{"compound": "Sc2FeCo5B2", "space_group": "P4/mbm, no. 127", "method": "DFT-r2SCAN", "incompressibility [GPa]": 191}
{"compound": "SrCuYS3", "space_group": "Cmcm, no. 63", "method": "MACE-MPA-0 (machine-learned potential)", "incompressibility [GPa]": 54}
{"compound": "Sc6YInO12", "space_group": "R-3, no. 148", "method": "DFT-PBEsol", "incompressibility [GPa]": 172}
{"compound": "Sr14Nb6O29", "space_group": "P1, no. 1", "method": "r2SCAN+rVV10", "incompressibility [GPa]": 105}
{"compound": "Ta2Fe3Al", "space_group": "P63/mmc", "method": "DFT-r2SCAN", "incompressibility [GPa]": 188}
{"compound": "Sr2CuGaO3S", "space_group": "P4/nmm, no. 129", "method": "DFT-r2SCAN", "incompressibility [GPa]": 104}
{"compound": "BaAgGa3", "space_group": "I4mm, no. 107", "method": "DFT-r2SCAN", "incompressibility [GPa]": 54}
{"compound": "FeGaGe", "space_group": "Fddd, no. 70", "method": "DFT-r2SCAN", "incompressibility [GPa]": 106}
{"compound": "MgTiNi4", "space_group": "F-43m", "method": "DFT-r2SCAN", "incompressibility [GPa]": 172}
{"compound": "Mg3Zr5", "space_group": "Pmm2, no. 25", "method": "DFT-r2SCAN", "incompressibility [GPa]": 68}
{"compound": "Sc6PtAs2", "space_group": "P-62m", "method": "DFT-r2SCAN", "incompressibility [GPa]": 91}
{"compound": "ordered TlGa1.5Al1.5Te5", "space_group": "R32, no. 155", "method": "DFT-r2SCAN", "incompressibility [GPa]": 19}
{"compound": "Sr6Ga5", "space_group": "Immm, no. 71", "method": "DFT-r2SCAN", "incompressibility [GPa]": 27}
{"compound": "PrSbO4", "space_group": "P21/c, no. 14", "method": "DFT-r2SCAN", "incompressibility [GPa]": 155}
{"compound": "MgZn7O8", "space_group": "Cm", "method": "DFT-r2SCAN", "incompressibility [GPa]": 147}
{"compound": "ZnAlCrO4", "space_group": "Imma, no. 74", "method": "r2SCAN+U", "incompressibility [GPa]": 205}
{"compound": "Au8Sn", "space_group": "I4/mmm, no. 139", "method": "PET-OMat-S (machine-learned potential)", "incompressibility [GPa]": 116}
{"compound": "SrIrPtAl2", "space_group": "P4/nmm", "method": "DFT-r2SCAN", "incompressibility [GPa]": 110}
{"compound": "Mn2Co", "space_group": "Pnma, no. 62", "method": "DFT-r2SCAN", "incompressibility [GPa]": 111}
{"compound": "Sc4Mg3Ag", "space_group": "P4/mmm, no. 123", "method": "DFT-r2SCAN", "incompressibility [GPa]": 58}
{"compound": "TiIrSi", "space_group": "Pnma", "method": "DFT-r2SCAN", "incompressibility [GPa]": 226}
{"compound": "YPd7Si2", "space_group": "I4/mmm, no. 139", "method": "SevenNet-l3i5 (machine-learned potential)", "incompressibility [GPa]": 152}
{"compound": "CuAl2-type dichromium boride", "method": "DFT-r2SCAN", "incompressibility [GPa]": 314}
{"compound": "Ag5Bi", "space_group": "Cmmm, no. 65", "method": "DFT-r2SCAN", "incompressibility [GPa]": 85}
{"compound": "TiNb2Al", "space_group": "F-43m, no. 216", "method": "DFT-r2SCAN", "incompressibility [GPa]": 152}
{"compound": "Cd3Zn6Al2S11", "space_group": "P31m, no. 157", "method": "r2SCAN+rVV10", "incompressibility [GPa]": 62}
{"compound": "SiBCP", "space_group": "R3m", "method": "DFT-r2SCAN", "incompressibility [GPa]": 191}
{"compound": "Cd2TiF6", "space_group": "R-3, no. 148", "method": "r2SCAN+U", "incompressibility [GPa]": 14}
{"compound": "ordered In0.25Al0.75Sb0.25As0.75", "space_group": "P3m1, no. 156", "method": "PET-OMat-S (machine-learned potential)", "incompressibility [GPa]": 55}
{"compound": "BaGaAsO", "space_group": "P63mc", "method": "DFT-r2SCAN", "incompressibility [GPa]": 59}
{"compound": "YPd2Cu2Ag", "space_group": "Imm2, no. 44", "method": "DFT-r2SCAN", "incompressibility [GPa]": 131}
{"compound": "NaCaSiO3(OH)", "space_group": "P21, no. 4", "method": "DFT-r2SCAN", "incompressibility [GPa]": 88}